Calculated properties

Calculations on monoclinic Cu$_2$HgHfS$_3$Se (space group #8) with r²SCAN yield a unit cell volume (16 atoms) of 350.9 Å³.
Calculations on tetragonal Na$_2$InGaTe$_4$ (space group #121) with TM yield a conventional cell volume of 564.9 Å³ and a number of formula units Z of 2.